Simulation summary

[HSE] HfPd6Al in Amm2 (remark: doubtful: it includes the strain energy of another functional's geometry): energy relative to the P4/mmm order = 10.23 meV/atom